DFT results

AuIn7 in Fm-3m was studied in DFT-r2SCAN, where its Au 5d partial density of states at the Fermi level per eV per Au atom equals 0.079, its In 5s partial density of states at the Fermi level per eV per In atom equals 0.12 and its In 5p partial density of states at the Fermi level per eV per In atom equals 0.26. Within DFT-r2SCAN, La2NiZnC in P4/mmm is found to have a La 5d partial density of states at the Fermi level per eV per La atom of 0.93, a La 4f partial density of states at the Fermi level per eV per La atom of 0.12, a Ni 3d partial density of states at the Fermi level per eV per Ni atom of 0.66, a Zn 3d partial density of states at the Fermi level per eV per Zn atom of 0.012 and a C 2p partial density of states at the Fermi level per eV per C atom of 0.34. Within DFT-r2SCAN, Mg4ZrN4 in P-1 (at 600 K) is found to have a wavenumber below which vibrational modes carry 50% of the heat current of 69 1/cm and a wavenumber below which vibrational modes carry 90% of the heat current of 228 1/cm. Within DFT-r2SCAN, Fe2RhCu in I4/mmm is found to have an average interband dielectric loss factor ε″ over the 800–2500 nm band of 28. Within r2SCAN+rVV10 with HSE06 band edges, BaGeF6(10-10)/Bi12GeO20(100) is found to have a valence band step from the substrate to the film of -3.89 eV and a conduction band step from the substrate to the film of 1.29 eV. RbSmP4O12 in C2/c (at 600 K) was studied in DFT-r2SCAN, where its size of cubic forces relative to harmonic forces in per cent for classical thermal motion equals 18, its 100 × τ_4ph⁻¹/τ_total⁻¹ for heat-carrying modes equals 28 and its coherences' conductivity κC as a percentage of total lattice thermal conductivity equals 51. Na2ScSbTe4 in P2/m was studied in revTPSS, where its electron band mass equals 0.19 m0. BaCo2V2O8 (barium cobalt vanadate) in I4_1/acd (absolute temperature 300 K) was studied in r2SCAN+U, where its a-axis lattice thermal conductivity equals 2.0 W/m-K, its κL along b equals 2.0 W/m-K and its LTC along the c-axis equals 3.8 W/m-K. PtAg in P-6m2 was studied in DFT-r2SCAN, where its ΔEf equals -0.07 eV atom⁻¹. Mn3Cr2O8 in C2/m was studied in r2SCAN+U, where its electron effective mass along b equals 2.3 m0, its electron m* at 17° relative to [10−1] equals 3.2 m0 and its electron m* at 16° relative to [101] equals 18 m0. rock-salt cadmium(II) oxide (-1.2% equibiaxial strain in (001)) was studied in BLYP, where its lowest zone-center optical phonon frequency (negative if imaginary) equals 197.8 1/cm. Within r2SCAN with HSE06 band edges, Ba vacancy in BaTi5O11 in P21/c (in the growth that favours it most) (remark: further charges may be stable) is found to have a formation energy in the +3 charge state with the Fermi level at the valence band maximum of 0.46 eV, a formation energy in the +2 charge state with the Fermi level at the valence band maximum of 1.46 eV, a formation energy in the +1 charge state with the Fermi level at the valence band maximum of 2.87 eV, a formation energy in the 0 charge state with the Fermi level at the valence band maximum of 4.39 eV and a formation energy in the -2 charge state with the Fermi level at the valence band maximum of 6.63 eV. NdMnAsO in P4/nmm was studied in DFT-r2SCAN, where its stiffness coefficient c11 equals 165 GPa, its stiffness coefficient c12 equals 42.5 GPa, its stiffness coefficient c13 equals 46.7 GPa, its stiffness coefficient c33 equals 102 GPa, its stiffness coefficient c44 equals 33.8 GPa and its stiffness coefficient c66 equals 56.4 GPa. Within DFT-r2SCAN, Sc5Ru4Au in P4/mmm is found to have a dip position in the reflection spectrum of 610 nm and a reflectivity at the dip wavelength of 41 %. Within HLE17, irarsite (IrAsS) in P2_13 is found to have a calculated band gap of 1.64 eV. YTi2Pt2 in I4/mmm was studied in DFT-r2SCAN, where its Y 4d electron count per atom (filled states) equals 2.0, its Y 4d-band center vs. EF (occupied states) equals -2.14 eV, its Ti 3d electron count per atom (filled states) equals 2.9, its Ti 3d-band center vs. EF (occupied states) equals -2.29 eV, its Pt 5d electron count per atom (filled states) equals 8.8 and its Pt 5d-band center vs. EF (occupied states) equals -4.45 eV. Within r2SCAN+rVV10 shifted to the HSE06 gap, C14H14O2S in Pc is found to have a long-wavelength limit of the optical refractive index n∞ of 1.79, a high-frequency relative permittivity of 3.19, a 589 nm refractive index of 1.83, a long-wavelength Δn of 0.274, a birefringence value (Δn) at λ = 589 nm of 0.312 and an Abbe value of 25. The (11-20) surface of Ru3RhCo3 in R3m (6.5 Å film) was studied in DFT-PBEsol, where its surface energy σ equals 2.91 J m⁻². Within DFT-r2SCAN, CoNi4Pd3 in I4/mmm is found to have a Co–Ni nearest-neighbor distance of 2.53 angstrom and a Ni–Pd nearest-neighbor distance of 2.53 angstrom. S_{N} in CdCN2 (cadmium cyanamide) in R-3m was studied in r2SCAN with HSE06 band edges, where its (-/+) level relative to the valence band maximum equals 2.17 eV and its (-/+) level's depth below the conduction band minimum equals 1.46 eV. Zr3Ni2Ge4 in C2/m was studied in DFT-r2SCAN, where its ΔEf equals -0.70 eV atom⁻¹. Within DFT-r2SCAN, Zr4C3N in Pm-3m is found to have an electron–phonon coupling constant λ of 0.37, a relative contribution of the three lowest phonon branches to λ of 16 %, a critical temperature for superconductivity of 0.41 K, a Tc (anisotropic) of 0.40 K, a Tc (McMillan) of 0.49 K and an Allen-Dynes superconducting critical temperature of 0.50 K. Ti4Co7Ni in P2/m was studied in DFT-r2SCAN, where its calculated band gap equals 0.00 eV. In2AlGaP2Sb2 in Pm was studied in PET-OMat-S (machine-learned potential), where its ΔEf equals -0.19 eV atom⁻¹.